Ba9Y2Si6O24 (R-3, No. 148) by r2SCAN meta-GGA (remark: without LO-TO splitting) => maximum zone-center phonon frequency (no LO-TO splitting) 1000 cm⁻¹